First-principles data

In4 Pd1 Sr1 in Cmcm, #63, dilute Sc solute / r2SCAN (remark: it replaces Sr) / heat of solution at saturation: 0.72 eV / change of volume: -15.5 Å³ per solute atom
Ca1 Pd1 Si1 in P21/c, #14, dilute Ga solute / r2SCAN (remark: it replaces Si) / heat of solution at saturation: 0.00 eV / change of volume: 3.2 Å³ per solute atom
Ti2AlC MAX phase, dilute Nb solute / r2SCAN (remark: it replaces Ti) / heat of solution at saturation: 0.05 eV / change of volume: 0.0 Å³ per solute atom
O3 Ru1 Sr1 in I4/mcm, #140, dilute As solute / r2SCAN (remark: it replaces Ru) / heat of solution at saturation: 2.04 eV / change of volume: -4.2 Å³ per solute atom
Cu3Au-type Ni3Pt, dilute Si solute / r2SCAN (remark: it replaces Ni) / heat of solution at saturation: 0.30 eV / change of volume: 0.6 Å³ per solute atom
Ti2AlN in P63/mmc, dilute W solute / r2SCAN (remark: it replaces Al) / heat of solution at saturation: 0.73 eV / change of volume: -0.6 Å³ per solute atom
Au1 Sn2 in Pbca, #61, dilute Pd solute / r2SCAN (remark: it replaces Au) / heat of solution at saturation: 0.15 eV / change of volume: -5.7 Å³ per solute atom
Ti3SiC2 in P63/mmc, dilute Cr solute / r2SCAN (remark: it replaces Ti) / heat of solution at saturation: 0.72 eV / change of volume: -4.0 Å³ per solute atom / solute moment: 1.8 μB
Sb1 Sc1 Se1 in P4/nmm, #129, dilute Ir solute / r2SCAN (remark: it replaces Sb) / heat of solution at saturation: 1.66 eV / change of volume: -6.8 Å³ per solute atom
B1 Ni3 in Pnma, #62, dilute Zn solute / r2SCAN (remark: it replaces Ni) / heat of solution at saturation: 0.59 eV / change of volume: 2.4 Å³ per solute atom
NiAs-type PtBi, dilute Mn solute / r2SCAN (remark: it replaces Bi) / heat of solution at saturation: 0.85 eV / change of volume: -9.8 Å³ per solute atom / solute moment: 4.4 μB
B2 NiAl in Pm-3m, dilute Bi solute / r2SCAN (remark: it replaces Al) / heat of solution at saturation: 2.62 eV / change of volume: 12.7 Å³ per solute atom
fluorite-type CoSi2 in Fm-3m, dilute Y solute / r2SCAN (remark: it replaces Si) / heat of solution at saturation: 3.94 eV / change of volume: 16.6 Å³ per solute atom
AlB2-type TiB2 in P6/mmm, dilute Cu solute / r2SCAN (remark: it replaces Ti) / heat of solution at saturation: 1.92 eV / change of volume: 0.4 Å³ per solute atom
stannite Cu2HgSnSe4, dilute Al solute / r2SCAN (remark: it replaces Sn) / heat of solution at saturation: 0.16 eV / change of volume: -14.0 Å³ per solute atom
Cu3 Ni1 in Pm-3m, #221, dilute Sb solute / r2SCAN (remark: it replaces Cu) / heat of solution at saturation: 0.22 eV / change of volume: 9.8 Å³ per solute atom
C49 TiSi2 in Cmcm, dilute As solute / r2SCAN (remark: it replaces Si) / heat of solution at saturation: 0.99 eV / change of volume: 3.9 Å³ per solute atom
La1 Rh1 Sn2 in Cmcm, #63, dilute Cu solute / r2SCAN (remark: it replaces Rh) / heat of solution at saturation: -0.07 eV / change of volume: -2.0 Å³ per solute atom
Ca3Rh8B6 in Fmmm, dilute O solute on B's site / r2SCAN / heat of solution at saturation: 2.71 eV / change of volume: 4.1 Å³ per solute atom
hexagonal Laves phase TaCr2, dilute Ga solute / r2SCAN (remark: it replaces Cr) / heat of solution at saturation: 0.01 eV / change of volume: 1.2 Å³ per solute atom
Cu3 Sn1 in P63/mmc, #194, dilute Y solute / r2SCAN (remark: it replaces Sn) / heat of solution at saturation: 1.56 eV / change of volume: 9.3 Å³ per solute atom
β-ZrSi in Cmcm, #63, dilute Sn solute / r2SCAN (remark: it replaces Si) / heat of solution at saturation: 0.95 eV / change of volume: 10.6 Å³ per solute atom
L12 Mn3Ge in Pm-3m, dilute Hf solute / r2SCAN (remark: it replaces Mn) / heat of solution at saturation: 1.32 eV / change of volume: 12.3 Å³ per solute atom / solute moment: 0.3 μB
Nb5 Te4 in I4/m, #87, dilute Al solute / r2SCAN (remark: it replaces Te) / heat of solution at saturation: 0.97 eV / change of volume: -6.0 Å³ per solute atom